First-principles data

## Nb2SSe3 (P3m1)
rVV10 results
unit cell volume (6 atoms): 131.1 Å³

## Al4As2PSb (P-42m)
PBEsol results
unit cell volume (8 atoms): 189.5 Å³

## BaAgGe (P4/nmm)
SOGGA results
unit cell volume: 156.2 Å³
number of formula units Z: 2
volume per atom: 26.04 Å³

## gamma-CuMoO4 (P-1)
r²SCAN+U results
unit cell volume: 460.4 Å³
number of formula units Z: 6

## CO5Zr6 (P4/mmm)
PBEsol results
unit cell volume: 151.4 Å³
number of formula units Z: 1
volume per atom: 12.62 Å³

## CdHg3O6Zn2 (P1)
MACE-MPA-0+D3(BJ) (machine-learned potential) results
unit cell volume (12 atoms): 187.6 Å³

## Hg2Pb2SeTe3 (Pm)
SevenNet-0 (machine-learned potential) results
unit cell volume: 282.1 Å³
number of formula units Z: 1

## manganese(III) oxide (Pbca)
r²SCAN+rVV10 results
unit cell volume (80 atoms): 824.8 Å³

## α-cesium lead iodide
MACE-MPA-0+D3(BJ) (machine-learned potential) results
unit cell volume (Z = 1): 251.9 Å³

## Mn3AlC (Pm-3m)
PBE results
unit cell volume (Z = 1): 55.00 Å³
volume per atom: 11.00 Å³

## NiSY2 (Cmcm)
r2SCAN results
unit cell volume (Z = 4): 334.1 Å³

## Cl2Se3Si2 (Amm2)
rev-vdW-DF2 results
unit cell volume: 366.1 Å³
number of formula units Z: 2